Simulation summary

According to LDA, Ba3P3O10Cl (Pca2_1, no. 29) has a cell volume (68 atoms) of 1064 Å³.
At the PBEsol level, NiRu2HfSi4 (Pm, no. 6) shows a cell volume of 112.9 Å³, a number of formula units Z of 1 and a volume per atom of 14.11 Å³.
At the LDA level, SnSi2 (Imm2, no. 44) shows a cell volume of 282.7 Å³ and a number of formula units Z of 4.
At the r2SCAN level, SnGe4O9 (C2, no. 5) shows a cell volume (28 atoms) of 358.4 Å³.
According to r2SCAN+rVV10, TaLiN2 (R-3m, no. 166) has a cell volume (hexagonal axes, Z = 3) of 123.6 Å³.
According to r2SCAN, AuAg2Ba6 (P2_1/c, no. 14) has a cell volume (18 atoms) of 842.2 Å³.
At the r2SCAN level, Zr2CuAu (Pmma) shows a cell volume (Z = 2) of 150.2 Å³ and a volume per atom of 18.78 Å³.
According to BEEF-vdW, Hf3SSeTe4 (P3m1, no. 156) has a cell volume of 273.5 Å³, a number of atoms in the cell of 9 and a volume per atom of 30.39 Å³.
According to r2SCAN, W2Cr (C2/m, no. 12) has a cell volume (12 atoms) of 174.3 Å³.
At the PBEsol level, LiNa3I4 (Pm-3m, no. 221) shows a cell volume (8 atoms) of 249.8 Å³.
According to PET-OMat-S (machine-learned potential), PdCo (P-6m2, no. 187) has a cell volume (2 atoms) of 26.74 Å³.
At the EAM (force field) level, L10 NiFe (P4/mmm) shows a cell volume of 20.64 Å³, a number of atoms in the cell of 2 and a volume per atom of 10.32 Å³.
At the MACE-MPA-0+D3(BJ) (machine-learned potential) level, Sn3SiSe8 (P-3m1) shows a cell volume of 294.7 Å³ and a number of atoms in the cell of 12.
According to PBE, LuNi4As2 (P42/mnm) has a cell volume (14 atoms) of 193.6 Å³ and a volume per atom of 13.83 Å³.
At the PBEsol level, NbW3 (Immm) shows a cell volume of 128.6 Å³ and a number of formula units Z of 2.
At the r2SCAN+U level, Ta7Cu3O19 (C2, no. 5) shows a cell volume of 689.6 Å³ and a number of formula units Z of 2.
At the PBE level, cubic boron monophosphide shows a cell volume of 94.26 Å³ and a number of atoms in the cell of 8.
According to r2SCAN+U, Ca2CoIrO6 (P-1) has a cell volume (10 atoms) of 115.7 Å³ and a volume per atom of 11.57 Å³.
At the PET-MAD-S 1.6 (machine-learned potential) level, chalcopyrite copper aluminium disulphide (I-42d, no. 122) shows a cell volume of 293.8 Å³ and a number of atoms in the cell of 16.
At the r2SCAN level, AlWO4 (Cmmm, no. 65) shows a cell volume (12 atoms) of 118.8 Å³.
According to r2SCAN, Co2NiGa3 (P-3m1) has a cell volume (6 atoms) of 70.92 Å³.
At the PBE+U level, CrLaSi2O7 (Cmme, no. 67) shows a cell volume of 515.7 Å³ and a number of atoms in the cell of 44.
According to r2SCAN, RhY2Si2 (P4/mbm, no. 127) has a cell volume (10 atoms) of 191.2 Å³ and a volume per atom of 19.12 Å³.
At the r2SCAN+rVV10 level, mercury(II) telluride (HgTe) (Pnnm, no. 58) shows a cell volume of 264.7 Å³ and a number of atoms in the cell of 8.
According to r2SCAN0, Al3NPAs (P3m1, no. 156) has a cell volume of 103.8 Å³ and a number of formula units Z of 1.
According to r2SCAN, CrPm6Si2S14 (P1, no. 1) has a cell volume of 506.0 Å³ and a number of atoms in the cell of 23.
According to r2SCAN, In2BiSe (P4/mmm) has a cell volume (4 atoms) of 111.9 Å³.
At the RPBE level, CuTiS2 (P-3m1) shows a cell volume of 63.66 Å³ and a number of formula units Z of 1.
At the PBEsol+SOC level, SnCu3 (I4/mmm, no. 139) shows a cell volume of 110.3 Å³ and a number of atoms in the cell of 8.
At the r2SCAN+SOC level, Zr4Ti2NbBi (Amm2) shows a cell volume of 339.2 Å³, a number of atoms in the cell of 16 and a volume per atom of 21.20 Å³.
At the r2SCAN level, AlGa2AsSb2 (F222, no. 22) shows a cell volume of 526.2 Å³ and a number of atoms in the cell of 24.
According to PET-OMat-S (machine-learned potential), CaAu2SiSTe3 (Cm) has a cell volume of 468.7 Å³ and a number of formula units Z of 2.